First-principles data

Calculations on Sr3Ca2YTe6 in No. 12 with r2SCAN+rVV10 yield an elastic tensor component C11 of 99.4 GPa, an elastic tensor component C12 of 13.3 GPa, an elastic tensor component C13 of 16.4 GPa, an elastic tensor component C22 of 76.3 GPa, an elastic tensor component C23 of 39.4 GPa and an elastic tensor component C33 of 73.3 GPa.

Calculations on CaSnI4 in No. 12 with r2SCAN+rVV10 yield an elastic tensor component C46 of -0.5 GPa.